Simulation summary

formula	space group	system	method	remark	result
Au5Pd7	C2/m, no. 12	-	Meep, on r2SCAN+rVV10	-	wire-grid PER at 365 nm 22.8 dB; TM transmittance of the wire-grid polarizer at 365 nm 66 %
Y6CN2	C2/m	-	Meep, on r2SCAN+rVV10	-	wire-grid PER at 365 nm 14.1 dB; TM transmittance of the wire-grid polarizer at 365 nm 70 %
3R-calcium digermanide	R-3m, no. 166	-	Meep, on r2SCAN	-	wire-grid PER at 365 nm 34.1 dB; TM transmittance of the wire-grid polarizer at 365 nm 66 %
Zr2Mg	R-3m, no. 166	-	Meep, on r2SCAN	-	wire-grid PER at 365 nm 28.7 dB; TM transmittance of the wire-grid polarizer at 365 nm 70 %
wurtzite AlSb	P63mc	-	Meep, on r2SCAN with the gap of HSE06	-	wire-grid PER at 365 nm 32.0 dB; TM transmittance of the wire-grid polarizer at 365 nm 44 %
ZnCuLa	Imma, no. 74	-	Meep, on r2SCAN	-	wire-grid PER at 365 nm 23.1 dB; TM transmittance of the wire-grid polarizer at 365 nm 66 %
Co3V2MgSb3	Imm2, no. 44	gap: HSE06, wavelength: 365, period: 100, width: 30, height: 150	an index that was given by hand	with an index that was given by hand	wire-grid PER at 365 nm 56.9 dB; TM transmittance of the wire-grid polarizer at 365 nm 58 %; 365 nm refractive index (RI) of the film 3.99; thin-film extinction coefficient (k) at λ = 365 nm 2.63
TcAl3	Immm	-	Meep, on r2SCAN+rVV10	-	wire-grid PER at 365 nm 50.0 dB; TM transmittance of the wire-grid polarizer at 365 nm 60 %